First-principles data

TlVF₄ in No. 11 by r²SCAN+U => E_hull 14 meV atom⁻¹, density 5.74 g/cm³, E_form (SOC) -2.781 eV/atom
Tl₂Hg₂PdCl₈ in No. 12 by r²SCAN+rVV10 => E_hull 0.0 meV atom⁻¹, atomization energy per atom 2.59 eV/atom, density 5.87 g/cm³, E_form (SOC) -0.934 eV/atom
Ho₃GaO₆ in No. 36 by r2SCAN (remark: 4f levels left out) => E_hull 0.0 meV atom⁻¹, density 8.46 g/cm³
Li₃Pm₃ZrSe₈ in No. 166 by r²SCAN+rVV10 (remark: 4f levels left out) => E_hull 23 meV atom⁻¹, density 5.23 g/cm³
Rb₂BaZn₂Se₄ in No. 12 by r²SCAN+rVV10 => E_hull 40 meV atom⁻¹, atomization energy per atom 3.38 eV/atom, density 4.50 g/cm³
La₈O₈Te₃Se in No. 123 by r2SCAN => E_hull 4 meV atom⁻¹, atomization energy per atom 6.50 eV/atom, density 6.41 g/cm³, E_form (SOC) -3.320 eV/atom
Li₂Tl₂SeS₃ in No. 5 by r2SCAN => E_hull 4 meV atom⁻¹, atomization energy per atom 3.09 eV/atom, density 5.04 g/cm³, E_form (SOC) -0.750 eV/atom
SrReF₆ in No. 148 by r2SCAN => E_hull 0.0 meV atom⁻¹, atomization energy per atom 4.88 eV/atom, density 4.64 g/cm³, E_form (SOC) -3.049 eV/atom
C5H16N2O10Te2V2 in P-1 by r²SCAN+U+rVV10 => E_hull 171 meV atom⁻¹, density 2.77 g/cm³, E_form (SOC) -0.842 eV/atom
SrMgBiF in No. 129 by r²SCAN+rVV10 => E_hull 14 meV atom⁻¹, atomization energy per atom 3.86 eV/atom, density 5.88 g/cm³, E_form (SOC) -2.045 eV/atom
TlLuSe₂ in No. 166 by r²SCAN+rVV10 => E_hull 0.0 meV atom⁻¹, atomization energy per atom 4.63 eV/atom, density 8.14 g/cm³, E_form (SOC) -1.501 eV/atom
CaCrO₄·H₂O in No. 61 by r2SCAN => E_hull 8 meV atom⁻¹, atomization energy per atom 4.74 eV/atom, density 2.84 g/cm³; vs experiment: density = 2.79 g/cm³